Mg2CdHg4S7 (space group R3m), +1.5% biaxial strain in the (0001) plane, other dimensions held / DFT-PBEsol / lowest optical-branch frequency at the BZ center (negative for an imaginary mode) 17.65 cm-1
GaRhRuSc (space group #216) / DFT-r2SCAN / lowest optical-branch frequency at the BZ center (negative for an imaginary mode) 173.2 cm-1
InRh2Zn (space group #123), (110) in-plane biaxial strain of +2%, no out-of-plane cell relaxation / DFT-r2SCAN / lowest optical-branch frequency at the BZ center (negative for an imaginary mode) 113.0 cm-1
CdHg2SSeTe (space group #4) / DFT-PBEsol / lowest optical-branch frequency at the BZ center (negative for an imaginary mode) 22.28 cm-1
CuAl2-type AgIn2, (001) in-plane biaxial strain of -1% / DFT-HSE06 / lowest optical-branch frequency at the BZ center (negative for an imaginary mode) 51.71 cm-1
W4MoAl (space group P4/mmm) / DFT-PBEsol / lowest optical-branch frequency at the BZ center (negative for an imaginary mode) 68.32 cm-1 / ρph(300 K) in the ab plane 65.72 μΩ cm / c-axis electron-phonon resistivity at 300 K 148.1 μΩ cm / total EPC strength λ 1.063 / electron mean free path at 300 K 1.693 nm
LaRbS2 (space group #166), fixed RbLaSe2 cell / DFT-PBEsol / lowest optical-branch frequency at the BZ center (negative for an imaginary mode) 49.62 cm-1 / average electronic part of the relative permittivity 4.595 / long-wavelength index of refraction (isotropic average) 2.144 / Δn (ne − no) -0.276
Fe3Rh5 (space group #123) / PET-OMat-S (machine-learned potential) / lowest optical-branch frequency at the BZ center (negative for an imaginary mode) 86.74 cm-1